Simulation summary

Task: estimate the r²SCAN result for ZnGaAlSe4 (space group I-4).
Answer: electron–LO-phonon coupling constant αe 0.482, polaron binding energy for electrons 16 meV, electron polaron effective mass 0.21 m_0, hole Fröhlich coupling constant 0.943 and E_bind of the hole polaron 31 meV

Q: What does r²SCAN give for AsFe2P3 (space group Pm)?
A: The electron–LO-phonon coupling constant αe is 0.360, the polaron binding energy for electrons is 19 meV, the electron polaron effective mass is 1.3 m_0 and the average ħω_LO is 52 meV.

Q: What does r²SCAN give for Ag2C2O6Zn (space group R-3)?
A: The electron–LO-phonon coupling constant αe is 2.94, the polaron binding energy for electrons is 131 meV, the electron polaron effective mass is 1.2 m_0, the hole Fröhlich coupling constant is 7.26 and the average ħω_LO is 44 meV.

Q: What does r²SCAN give for AsBaFMg (space group P4/nmm)?
A: The electron–LO-phonon coupling constant αe is 1.75, the polaron binding energy for electrons is 49 meV, the electron polaron effective mass is 0.64 m_0 and the average ħω_LO is 27 meV.

Q: What does r²SCAN give for GeOSSr (space group Pbcm)?
A: The electron–LO-phonon coupling constant αe is 1.79, the polaron binding energy for electrons is 82 meV, the electron polaron effective mass is 1.0 m_0, the hole Fröhlich coupling constant is 3.00, the E_bind of the hole polaron is 143 meV and the h⁺ polaron eff. mass is 3.9 m_0.

Task: estimate the r²SCAN result for Nd2AlO3N (space group I4mm).
Answer: electron–LO-phonon coupling constant αe 1.26, polaron binding energy for electrons 87 meV, electron polaron effective mass 0.44 m_0, hole Fröhlich coupling constant 1.95, E_bind of the hole polaron 138 meV and h⁺ polaron eff. mass 1.2 m_0

Q: What does r²SCAN+rVV10 and r²SCAN give for thallium arsenic selenide (space group R3m)?
A: The electron–LO-phonon coupling constant αe is 0.975, the polaron binding energy for electrons is 13 meV, the electron polaron effective mass is 0.36 m_0, the hole Fröhlich coupling constant is 1.25, the E_bind of the hole polaron is 16 meV and the h⁺ polaron eff. mass is 0.62 m_0.

Task: estimate the r²SCAN result for orthorhombic silver indium sulfide.
Answer: electron–LO-phonon coupling constant αe 0.373, polaron binding energy for electrons 13 meV, electron polaron effective mass 0.15 m_0, hole Fröhlich coupling constant 0.948, E_bind of the hole polaron 33 meV and average ħω_LO 34 meV

Task: estimate the r²SCAN result for CaF5Ga (space group C2/c).
Answer: electron–LO-phonon coupling constant αe 4.13, polaron binding energy for electrons 232 meV, electron polaron effective mass 1.6 m_0, hole Fröhlich coupling constant 13.3 and average ħω_LO 53 meV

Task: estimate the r²SCAN result for Au2Ba4O8Sr (space group I4/mmm).
Answer: electron–LO-phonon coupling constant αe 3.33, polaron binding energy for electrons 118 meV, electron polaron effective mass 1.5 m_0, hole Fröhlich coupling constant 5.33, E_bind of the hole polaron 196 meV and average ħω_LO 34 meV

Q: What does r²SCAN give for ErFS (space group P4/nmm)?
A: The electron–LO-phonon coupling constant αe is 1.41, the polaron binding energy for electrons is 63 meV, the electron polaron effective mass is 0.50 m_0, the hole Fröhlich coupling constant is 1.97, the E_bind of the hole polaron is 88 meV and the h⁺ polaron eff. mass is 1.1 m_0.

Task: estimate the r²SCAN result for GaO5SbSr (space group C2/c).
Answer: electron–LO-phonon coupling constant αe 1.85, polaron binding energy for electrons 107 meV, electron polaron effective mass 0.49 m_0, hole Fröhlich coupling constant 5.77 and average ħω_LO 56 meV